Computed values

| Crystal | Symmetry | Theory | Unit cell volume (Z = 2) [Å³] |
|---|---|---|---|
| tetragonal Bi2F2OSr2Ti2 | I4/mmm | DFT (r2SCAN) | 366.1 |